Formula & Method & Remark & Calculated Tauc gap [eV] & Index of refraction (n) for 633 nm light \\
\hline
amorphous Hf45Ba29Al19Ta7 oxide & r2SCAN with HSE06's shift & a learned potential made the glass & 5.346 & 1.917 \\